Q: What does r2SCAN meta-GGA give for intermetallic MgPd<sub>9</sub>Bi<sub>2</sub> (P4/mmm)?
A: The imaginary part of the interband dielectric function at 3 eV is 12 and the imaginary part of the interband dielectric function at 5 eV is 6.0.

Task: estimate the r2SCAN meta-GGA result for a (100)-oriented surface of vanadium oxide (V<sub>4</sub>O<sub>9</sub>) (Pnma) (top layer O, then V, O and O).
Answer: directionally averaged tensile surface stress -1.3 N/m

Q: What does DFT-LDA give for HTaTe<sub>2</sub> (R3m) (remark: doubtful)?
A: The directionally averaged hole effective mass (harmonic mean) is 0.372 m0.

Task: estimate the DFT (PBEsol) result for Ti4Cd3 (P6/mmm).
Answer: net spin moment 0.12 μB/atom

Q: What does r2SCAN+rVV10 with HSE06 band edges give for the neodymium aluminate (0001)/boron suboxide (0001) heterojunction (remark: 4f levels left out)?
A: The ΔE<sub>v</sub> (NdAlO<sub>3</sub> relative to B<sub>6</sub>O) is -1.17 eV and the ΔE<sub>c</sub> (NdAlO<sub>3</sub> relative to B<sub>6</sub>O) is 1.70 eV.

Q: What does r2SCAN meta-GGA give for zirconium gallium silicide (Zr<sub>2</sub>GaSi) (Amm2)?
A: The reflectance at 450 nm is 46 %, the reflectance at 550 nm is 48 %, the reflectance at 633 nm is 49 % and the reflectance at 650 nm is 49 %.

Task: estimate the PBEsol+DMFT result for intermetallic IrCo<sub>4</sub>Ni<sub>3</sub> (C2/m).
Answer: long-time d-shell moment in the paramagnet (maximum over sites) 1.026 μ_B, maximum instantaneous local moment of a d shell 1.692 μ_B and quasiparticle mass enhancement factor m*/m<sub>b</sub> 2.387

Q: What does r2SCAN meta-GGA give for intermetallic Hf<sub>2</sub>NiRh<sub>5</sub> (Pbam)?
A: The maximum ρλ over the transport axes is 12.1 ×10⁻¹⁶ Ω m².